Compound  Symmetry  Functional  Result
rhombohedral ZnPt3Y2  R-3m  MACE-MPA-0 (machine-learned potential)  softest optical mode frequency at q = 0 (negative if unstable) 43.55 cm⁻¹
cubic AlAuNb6  Pm-3  r2SCAN  average Bader volume of Nb 17.1 Å^3; average Bader volume of Au 22.8 Å^3; average Bader volume of Al 15.2 Å^3